Calculated properties

Q: What does r2SCAN give for Hf2In2C (space group R-3m)?
A: The imaginary part of the dielectric constant due to interband transitions at 0.5 eV is 23, the imaginary part of the dielectric constant due to interband transitions at 0.75 eV is 28, the imaginary part of the dielectric constant due to interband transitions at 1 eV is 17, the imaginary part of the dielectric constant due to interband transitions at 1.25 eV is 12, the imaginary part of the dielectric constant due to interband transitions at 1.5 eV is 17 and the imaginary part of the dielectric constant due to interband transitions at 2 eV is 19.

Q: What does r2SCAN+rVV10 give for Sr2MgIr (space group R3m)?
A: The imaginary part of the dielectric constant due to interband transitions at 3 eV is 6.7 and the imaginary part of the dielectric constant due to interband transitions at 5 eV is 2.0.

Task: estimate the r2SCAN result for Sr6PdAg5 (space group Cmmm).
Answer: imaginary part of the dielectric constant due to interband transitions at 3 eV 6.1 and imaginary part of the dielectric constant due to interband transitions at 5 eV 3.3

Q: What does r2SCAN give for MgRhAl4 (space group Pmma)?
A: The imaginary part of the dielectric constant due to interband transitions at 0.5 eV is 43, the imaginary part of the dielectric constant due to interband transitions at 0.75 eV is 45, the imaginary part of the dielectric constant due to interband transitions at 1 eV is 28, the imaginary part of the dielectric constant due to interband transitions at 1.25 eV is 28, the imaginary part of the dielectric constant due to interband transitions at 1.5 eV is 31 and the imaginary part of the dielectric constant due to interband transitions at 2 eV is 34.

Task: estimate the r2SCAN result for Sc5Cu2Te (space group I4/mcm).
Answer: imaginary part of the dielectric constant due to interband transitions at 0.5 eV 60, imaginary part of the dielectric constant due to interband transitions at 0.75 eV 53, imaginary part of the dielectric constant due to interband transitions at 1 eV 43, imaginary part of the dielectric constant due to interband transitions at 1.25 eV 24, imaginary part of the dielectric constant due to interband transitions at 1.5 eV 20 and imaginary part of the dielectric constant due to interband transitions at 2 eV 15

Q: What does r2SCAN give for Mg2ZnAl (space group Amm2)?
A: The imaginary part of the dielectric constant due to interband transitions at 0.5 eV is 43, the imaginary part of the dielectric constant due to interband transitions at 0.75 eV is 28, the imaginary part of the dielectric constant due to interband transitions at 1 eV is 32, the imaginary part of the dielectric constant due to interband transitions at 1.25 eV is 55, the imaginary part of the dielectric constant due to interband transitions at 1.5 eV is 47 and the imaginary part of the dielectric constant due to interband transitions at 2 eV is 32.

Task: estimate the r2SCAN result for Tl4PbCdO8 (space group R3m).
Answer: imaginary part of the dielectric constant due to interband transitions at 3 eV 2.1 and imaginary part of the dielectric constant due to interband transitions at 5 eV 4.0

Task: estimate the r2SCAN result for V4Mo2Al3C3 (space group C2/c).
Answer: imaginary part of the dielectric constant due to interband transitions at 3 eV 17 and imaginary part of the dielectric constant due to interband transitions at 5 eV 13

Task: estimate the r2SCAN result for Ca3LaZn8 (space group R3m).
Answer: imaginary part of the dielectric constant due to interband transitions at 3 eV 5.8 and imaginary part of the dielectric constant due to interband transitions at 5 eV 6.4

Q: What does r2SCAN+rVV10 give for Ba5Se4Br (space group Immm)?
A: The imaginary part of the dielectric constant due to interband transitions at 3 eV is 0.14 and the imaginary part of the dielectric constant due to interband transitions at 5 eV is 3.8.

Task: estimate the r2SCAN result for VWMn2 (space group P4/mmm).
Answer: imaginary part of the dielectric constant due to interband transitions at 3 eV 22 and imaginary part of the dielectric constant due to interband transitions at 5 eV 14

Q: What does r2SCAN give for LuPdIn (space group P-62m)?
A: The imaginary part of the dielectric constant due to interband transitions at 0.5 eV is 23, the imaginary part of the dielectric constant due to interband transitions at 0.75 eV is 27, the imaginary part of the dielectric constant due to interband transitions at 1 eV is 30, the imaginary part of the dielectric constant due to interband transitions at 1.25 eV is 32, the imaginary part of the dielectric constant due to interband transitions at 1.5 eV is 24 and the imaginary part of the dielectric constant due to interband transitions at 2 eV is 16.

Task: estimate the r2SCAN result for ordered Y3AuSe1.5S0.5 (space group C2/m).
Answer: imaginary part of the dielectric constant due to interband transitions at 0.5 eV 42, imaginary part of the dielectric constant due to interband transitions at 0.75 eV 27, imaginary part of the dielectric constant due to interband transitions at 1 eV 20, imaginary part of the dielectric constant due to interband transitions at 1.25 eV 16, imaginary part of the dielectric constant due to interband transitions at 1.5 eV 14 and imaginary part of the dielectric constant due to interband transitions at 2 eV 9.0

Task: estimate the r2SCAN result for CrMnFeSb (space group F-43m).
Answer: imaginary part of the dielectric constant due to interband transitions at 3 eV 22 and imaginary part of the dielectric constant due to interband transitions at 5 eV 9.2

Task: estimate the r2SCAN result for TiV5W6 (space group Immm).
Answer: imaginary part of the dielectric constant due to interband transitions at 0.5 eV 55, imaginary part of the dielectric constant due to interband transitions at 0.75 eV 24, imaginary part of the dielectric constant due to interband transitions at 1 eV 22, imaginary part of the dielectric constant due to interband transitions at 1.25 eV 20, imaginary part of the dielectric constant due to interband transitions at 1.5 eV 21 and imaginary part of the dielectric constant due to interband transitions at 2 eV 24

Task: estimate the r2SCAN result for Sc6Sb2P (space group P-62m).
Answer: imaginary part of the dielectric constant due to interband transitions at 3 eV 11 and imaginary part of the dielectric constant due to interband transitions at 5 eV 11

Q: What does r2SCAN give for Ta3RuRh2 (space group Imma)?
A: The imaginary part of the dielectric constant due to interband transitions at 0.5 eV is 95, the imaginary part of the dielectric constant due to interband transitions at 0.75 eV is 39, the imaginary part of the dielectric constant due to interband transitions at 1 eV is 20, the imaginary part of the dielectric constant due to interband transitions at 1.25 eV is 17, the imaginary part of the dielectric constant due to interband transitions at 1.5 eV is 17 and the imaginary part of the dielectric constant due to interband transitions at 2 eV is 22.

Q: What does r2SCAN give for Pt5Cu2Ga (space group Pbam)?
A: The imaginary part of the dielectric constant due to interband transitions at 0.5 eV is 120, the imaginary part of the dielectric constant due to interband transitions at 0.75 eV is 90, the imaginary part of the dielectric constant due to interband transitions at 1 eV is 64, the imaginary part of the dielectric constant due to interband transitions at 1.25 eV is 43, the imaginary part of the dielectric constant due to interband transitions at 1.5 eV is 33 and the imaginary part of the dielectric constant due to interband transitions at 2 eV is 20.

Task: estimate the r2SCAN+rVV10 result for CaLa2MgO (space group P4/mmm).
Answer: imaginary part of the dielectric constant due to interband transitions at 3 eV 5.4 and imaginary part of the dielectric constant due to interband transitions at 5 eV 3.4

Q: What does r2SCAN give for YMgPt2Ga4 (space group Amm2)?
A: The imaginary part of the dielectric constant due to interband transitions at 0.5 eV is 56, the imaginary part of the dielectric constant due to interband transitions at 0.75 eV is 41, the imaginary part of the dielectric constant due to interband transitions at 1 eV is 36, the imaginary part of the dielectric constant due to interband transitions at 1.25 eV is 28, the imaginary part of the dielectric constant due to interband transitions at 1.5 eV is 22 and the imaginary part of the dielectric constant due to interband transitions at 2 eV is 20.

Task: estimate the r2SCAN result for CaCrCuAs2 (space group I-4m2).
Answer: imaginary part of the dielectric constant due to interband transitions at 0.5 eV 26, imaginary part of the dielectric constant due to interband transitions at 0.75 eV 21, imaginary part of the dielectric constant due to interband transitions at 1 eV 13, imaginary part of the dielectric constant due to interband transitions at 1.25 eV 8.4, imaginary part of the dielectric constant due to interband transitions at 1.5 eV 7.7 and imaginary part of the dielectric constant due to interband transitions at 2 eV 9.1

Q: What does r2SCAN give for CrP (space group P6_3/mmc)?
A: The imaginary part of the dielectric constant due to interband transitions at 0.5 eV is 24, the imaginary part of the dielectric constant due to interband transitions at 0.75 eV is 21, the imaginary part of the dielectric constant due to interband transitions at 1 eV is 22, the imaginary part of the dielectric constant due to interband transitions at 1.25 eV is 18, the imaginary part of the dielectric constant due to interband transitions at 1.5 eV is 15 and the imaginary part of the dielectric constant due to interband transitions at 2 eV is 14.

Q: What does r2SCAN give for ZrTaCr4 (space group F-43m)?
A: The imaginary part of the dielectric constant due to interband transitions at 0.5 eV is 16, the imaginary part of the dielectric constant due to interband transitions at 0.75 eV is 25, the imaginary part of the dielectric constant due to interband transitions at 1 eV is 31, the imaginary part of the dielectric constant due to interband transitions at 1.25 eV is 35, the imaginary part of the dielectric constant due to interband transitions at 1.5 eV is 44 and the imaginary part of the dielectric constant due to interband transitions at 2 eV is 47.

Task: estimate the r2SCAN result for BaAg4Sn6 (space group P-6m2).
Answer: imaginary part of the dielectric constant due to interband transitions at 3 eV 11 and imaginary part of the dielectric constant due to interband transitions at 5 eV 3.4

Task: estimate the r2SCAN+rVV10 result for Ba2IrAgN (space group P4/mmm).
Answer: imaginary part of the dielectric constant due to interband transitions at 3 eV 8.2 and imaginary part of the dielectric constant due to interband transitions at 5 eV 4.3

Q: What does r2SCAN give for Pt2NiGe (space group Fmmm)?
A: The imaginary part of the dielectric constant due to interband transitions at 3 eV is 17 and the imaginary part of the dielectric constant due to interband transitions at 5 eV is 8.5.

Q: What does r2SCAN give for Ba3Cu4Al4 (space group I-43m)?
A: The imaginary part of the dielectric constant due to interband transitions at 3 eV is 12 and the imaginary part of the dielectric constant due to interband transitions at 5 eV is 3.5.

Task: estimate the r2SCAN+rVV10 result for Sb3As (space group R-3m).
Answer: imaginary part of the dielectric constant due to interband transitions at 0.5 eV 182, imaginary part of the dielectric constant due to interband transitions at 0.75 eV 61, imaginary part of the dielectric constant due to interband transitions at 1 eV 59, imaginary part of the dielectric constant due to interband transitions at 1.25 eV 47, imaginary part of the dielectric constant due to interband transitions at 1.5 eV 23 and imaginary part of the dielectric constant due to interband transitions at 2 eV 8.5

Task: estimate the r2SCAN+rVV10 result for LaY5Te6 (space group C2/m).
Answer: imaginary part of the dielectric constant due to interband transitions at 3 eV 1.7 and imaginary part of the dielectric constant due to interband transitions at 5 eV 9.1

Task: estimate the r2SCAN result for CaCd2In (space group Cmcm).
Answer: imaginary part of the dielectric constant due to interband transitions at 3 eV 11 and imaginary part of the dielectric constant due to interband transitions at 5 eV 4.0

Q: What does r2SCAN give for ordered CaIn1.5Ga0.5 (space group Pmm2)?
A: The imaginary part of the dielectric constant due to interband transitions at 0.5 eV is 24, the imaginary part of the dielectric constant due to interband transitions at 0.75 eV is 10, the imaginary part of the dielectric constant due to interband transitions at 1 eV is 9.3, the imaginary part of the dielectric constant due to interband transitions at 1.25 eV is 13, the imaginary part of the dielectric constant due to interband transitions at 1.5 eV is 17 and the imaginary part of the dielectric constant due to interband transitions at 2 eV is 23.

Task: estimate the r2SCAN result for MnFe6Ga (space group P-6m2).
Answer: imaginary part of the dielectric constant due to interband transitions at 3 eV 16 and imaginary part of the dielectric constant due to interband transitions at 5 eV 6.8